DFT results

r²SCAN gives F at an interstitial site in Nb<sub>5</sub>Si<sub>3</sub> [P6<sub>3</sub>/mcm] an E<sub>b</sub> of one added F atom of 2.47 eV, a volume occupied by a single inserted F atom of 5.4 Å^3 and a total magnetic moment of the cell with one extra F atom relative to the pristine cell of 0.00 μB.